First-principles data

formula, space group, case, functional, result, measured
orthopyroxene-type MnGeO3, -, -, r²SCANh, Mn spin moment 4.20 Bohr magnetons, "ordered moment 4.27 μB (orthopyroxene (enstatite type), for Mn, 1.1 K, second Mn sublattice, neutron diffraction)"
trigonal Sn2Ir2Mg, P-3m1, biaxially strained by +1.5% in the (11-20) plane, r2SCAN, length of lattice vector a 4.504 Å; c 5.515 Å; mass per unit volume 11.24 g/cm^3; mean nearest-neighbour distance 2.713 Å; shortest bond length from Sn to its first coordination sphere 2.705 Å; d_max from Sn to its first coordination shell 2.810 Å, -